r²SCAN and r²SCAN+rVV10 predicts that ZrMo2O8 (space group C2/m) has a high-frequency dielectric constant of 4.22, an ionic dielectric constant ε_ion of 12.9, a refractive index of 2.05, a n_max − n_min of 0.189, an optical reflectivity at photon energies below Eg of 0.119 and an αel of 19.4 Å³ per formula unit. HSE predicts that phosphorus at the tellurium position neighboring a zinc vacancy defect in ZnTe (remark: the host may rearrange around P_Te–v_Zn(+1); P_Te–v_Zn can rearrange into a lower defect) has a metastable (+1/0) thermodynamic transition level above the valence band edge of 0.68 eV and a metastable donor ionization energy (+1/0) of 1.55 eV.